Computed values

crystal, space group, method, plasma frequency [eV], rms Fermi velocity [×10⁵ m/s], resistivity times mean free path [×10⁻¹⁶ Ω m²], lowest plasma frequency [eV], highest plasma frequency [eV], resistivity times mean free path along best axis [×10⁻¹⁶ Ω m²]
K3La2ThS6, C2/m, r2SCAN+rVV10, 1.80, 2.94, 45.9, 1.49, 2.04, 37.1
Ca3Mg3In2, P-62m, r²SCAN, 4.31, 6.46, 18.1, 3.38, 5.74, 11.0
YScPdPt, Amm2, r²SCAN, 4.29, 4.78, 13.6, 3.26, 4.90, 11.2
Ti3Pd2Zn, Pmmm, r²SCAN, 3.90, 3.51, 12.2, 3.74, 4.01, 11.6
Y2RhPd3Ga4, P-4m2, r²SCAN, 4.75, 5.06, 12.4, 3.96, 5.10, 10.6
La2Pt4Ga3Bi, P-4m2, r²SCAN, 4.35, 5.47, 14.8, 2.23, 5.08, 10.8
Hf3Fe4Ge4, Immm, r²SCAN, 2.28, 2.74, 27.5, 1.91, 2.46, 24.2
Cu2NiSbS4, I-42m, r²SCAN, 1.70, 2.70, 49.2, 1.25, 1.88, 40.9
V6Ge2B, P-62m, r²SCAN, 2.30, 2.18, 21.9, 1.89, 2.96, 14.6
La2Zn2Sn, P4/mbm, r²SCAN, 3.19, 4.52, 23.6, 3.07, 3.26, 22.5
Y6Ge2BiSe3, C2/m, r2SCAN+rVV10, 3.02, 6.93, 38.4, 2.60, 3.37, 32.3
Ce2Sm2C2I2Br3, C2/m, r2SCAN+rVV10, 1.69, 4.08, 73.8, 0.50, 2.76, 28.2
InAlSe2, I4/mcm, r2SCAN+rVV10, 1.56, 6.60, 152, 1.02, 2.28, 89.9
TaPtAl, I4mm, r²SCAN, 3.70, 4.77, 20.5, 3.68, 3.71, 17.6
ScZrIr6, P4/mmm, r²SCAN, 5.72, 4.27, 7.56, 5.29, 5.92, 7.14
Y2Pt4SnSi3, P-4m2, r²SCAN, 5.01, 5.84, 11.9, 4.75, 5.14, 11.0
PdCu6, R-3m, r²SCAN, 7.23, 9.19, 8.87, 6.84, 7.42, 8.52
Ag4Au8Si, Pmm2, r²SCAN, 5.48, 8.80, 15.2, 4.45, 6.07, 12.9
Sr2Pt2Au, C2/c, r²SCAN, 3.11, 5.78, 31.0, 2.59, 3.71, 23.8
Ba3Al2SnGe, Imm2, r²SCAN, 2.00, 3.77, 48.6, 0.62, 2.74, 26.9
LaNi5P2, Immm, r²SCAN, 2.86, 2.48, 16.6, 2.51, 3.19, 13.8
Ti4In3, P6/mmm, r²SCAN, 3.40, 4.38, 20.2, 2.70, 4.48, 12.7
La3Ga3Al8, Immm, r²SCAN, 3.99, 6.68, 22.2, 3.59, 4.24, 20.2
Ti3AuZn2, P4/mmm, r²SCAN, 4.47, 4.87, 12.6, 2.89, 5.07, 9.87